First-principles data

Crystal & Space group & System & Method & Remark & Result \\
\hline
copper magnesium tungsten oxide CuMg2WO6 & P21/c & - & r2SCAN shifted to the HSE06 gap & - & RI (long-wavelength limit) 2.14; high-frequency relative permittivity 4.60; index of refraction at 589 nm 2.23; long-wavelength Δn 0.176; birefringence at a wavelength of 589 nm 0.223; reciprocal dispersive power 16 \\
Nb2SbO7F & Cmmm & conduction electrons & HSE06 with spin–orbit coupling & - & peak τ-scaled power factor σS²/τ at 300 K under the constraint abs(S) ≥ 100 μV K⁻¹ 2.6 ×10¹⁰ W/(m K² s) \\
In3Te4 & R-3m & - & optB88-vdW & - & heat of formation -0.3 eV per atom \\
Hf2VIn intermetallic & P4/mmm & -0.5% biaxial strain in the (001) plane & PBEsol & - & R(589 nm) 52.26 %; index of refraction at 589 nm 4.434; extinction coefficient at 589 nm 2.760; index of refraction at 193 nm 1.114; extinction coefficient at 193 nm 1.982 \\
Na2BrI & P4/mmm & - & PBEsol+D3 & - & bulk elastic modulus 22 GPa \\
Cu6Ga & R-3 & - & r2SCAN & - & smallest copper–copper separation d_min 2.46 Å; d_NN(Cu–Ga) 2.51 Å \\
nickel indium antimonide NiIn2Sb3 & P2 & - & r2SCAN+rVV10 & - & density 6.30 g/cm³; decomposition energy (negative if stable) 53 meV per atom; crystal binding energy relative to isolated atoms 3.27 eV per atom; density of states at the Fermi level 0.18 per eV per atom \\
InSe monolayer in contact with Ti (11-20) & - & - & r2SCAN+rVV10 & the sheet didn't stay whole & unrelaxed interfacial cleavage energy 5.897 J m-2; interfacial spacing 1.015 Å; contact work function 3.308 eV; vacuum-level shift ΔE_vac upon sheet adsorption 1.943 eV \\
MgHf(SO4)3 & R3c & - & r2SCAN & has imaginary modes & high-frequency relative permittivity 2.48; optical index n 1.57; optical birefringence 0.017; sub-gap reflectivity R 0.050; electronic contribution to the polarizability 19.4 Å³ per formula unit; maximum polar-mode LO frequency ω_LO 1344 cm^-1 \\
AlP0.875Sb0.125–Al0.125Ga0.875As heterointerface, (001) orientation, at the in-plane lattice constant of GaAs & - & - & HSE06 with spin–orbit coupling & - & band offset CBM(Al0.125Ga0.875As) − CBM(AlP0.875Sb0.125) 0.306 eV; band offset VBM(AlP0.875Sb0.125) − VBM(Al0.125Ga0.875As) -0.471 eV; theoretical band gap of AlP0.875Sb0.125 1.603 eV; theoretical band gap of Al0.125Ga0.875As 1.439 eV \\
Mg1.476Pd0.524Si & Fm-3m & substitutionally disordered alloy & r2SCAN & The cell didn't keep the structure that is given, since its atoms moved up to 1.1 Å from their sites, so its values are those of a distorted form & mean Mg–Si bond distance in the given structure 2.74 Å; mean Pd–Si bond distance in the given structure 2.59 Å \\
Zn2GeSiP4 & I-4 & - & r2SCAN & - & maximum polar-mode LO frequency ω_LO 487 cm^-1 \\
perovskite barium zirconium sulfide & Pnma & - & r2SCAN with spin–orbit coupling & The undoped crystal's own electrons and holes change the coefficient by 10 μV/K or more up to 10¹⁸ per cm³ at 900 K, and the second set's often at heavier doping and lower temperature too. Those values hang on the gap, and on giving electrons and holes the same relaxation time. r2SCAN usually makes a gap too narrow. HSE06 gives these bands a gap of 1.75 eV & thermoelectric power of the undoped crystal parallel to the a axis at 900 K -596 uV/K; Seebeck tensor component S_bb at 900 K without doping -628 uV/K; thermopower S (undoped, c direction, 900 K) -586 uV/K \\
Fe7Al intermetallic & Im-3m & double counting: fixed, kelvin: 600 & r2SCAN+DMFT at 600 K with a fixed double counting & - & magnetic-ion PDOS normalized to the total DOS at the poorer DMFT gap edge (0 when the gap is absent or determined by a wide band) 0.00 % \\
fibrous red P & P-1 & electrons & HSE06 with spin–orbit coupling & - & Seebeck coefficient S at T = 600 K and doping concentration 1e+18 cm⁻³ -689 uV/K; Seebeck coefficient S at T = 600 K and doping concentration 1e+19 cm⁻³ -491 uV/K; Seebeck coefficient S at T = 600 K and doping concentration 1e+20 cm⁻³ -294 uV/K; Seebeck coefficient S at T = 600 K and doping concentration 1e+21 cm⁻³ -104 uV/K \\
HfZr3Ge2C2 & P3m1 & - & r2SCAN & - & Hf 5d partial density of states at the Fermi level per eV per Hf atom 0.45; Zr 4d partial density of states at the Fermi level per eV per Zr atom 0.60; Ge 4s partial density of states at the Fermi level per eV per Ge atom 0.012; Ge 4p partial density of states at the Fermi level per eV per Ge atom 0.26; C 2p partial density of states at the Fermi level per eV per C atom 0.052 \\
Na2BaHgF8 & P2/m & - & r2SCAN & - & ΔE_hull 60 meV per atom; crystal binding energy relative to isolated atoms 3.41 eV per atom; density 4.82 g/cm³; heat of formation with spin-orbit effects included -2.444 eV per atom \\
Ag2Ga2Te3S & C2 & hole transport & r2SCAN with spin–orbit coupling & The undoped crystal's own electrons and holes change the coefficient by 10 μV/K or more up to 10¹⁸ per cm³ at 900 K, and the second set's often at heavier doping and lower temperature too. Those values hang on the gap, and on giving electrons and holes the same relaxation time. r2SCAN usually makes a gap too narrow. HSE06 gives these bands a gap of 1.32 eV & Seebeck coefficient S at T = 600 K and doping concentration 1e+18 cm⁻³ 550 uV/K; Seebeck coefficient S at T = 600 K and doping concentration 1e+19 cm⁻³ 358 uV/K; Seebeck coefficient S at T = 600 K and doping concentration 1e+20 cm⁻³ 197 uV/K; Seebeck coefficient S at T = 600 K and doping concentration 1e+21 cm⁻³ 91 uV/K \\
Ca2Pd6SiP & Pmmn & - & r2SCAN & - & average QTAIM charge of Ca 1.46 e; average QTAIM charge of Pd -0.55 e; average QTAIM charge of Si 0.60 e; average QTAIM charge of P -0.21 e \\
InAlAs2 (001) contacted by Pt3In & - & - & r2SCAN & - & interfacial energy σ 0.28 J m-2 \\
cadmium zinc oxide CdZn3O4 & P3m1 & - & HSE06 with spin–orbit coupling & - & intrinsic Seebeck coefficient at 900 K -793 uV/K \\
lanthanum zinc germanide LaZn2Ge2 & P4/nmm & - & r2SCAN & - & cell volume per atom 20 A^3/atom \\
radium palladium fluoride RaPdF6 & R-3m & - & r2SCAN & - & ΔE_hull 0.0 meV per atom; crystal binding energy relative to isolated atoms 3.95 eV per atom; density 6.06 g/cm³; heat of formation with spin-orbit effects included -2.596 eV per atom \\
MnFe2Ni intermetallic & P4mm & (1 1 0) surface plane, 5.2 Å film & r2SCAN & - & density of states within about 0.2 eV of the Fermi energy 0.761 states/eV per atom; spin polarization ratio near the Fermi energy -58.67 %; largest local magnetic moment (spin contribution) 3.955 Bohr magnetons \\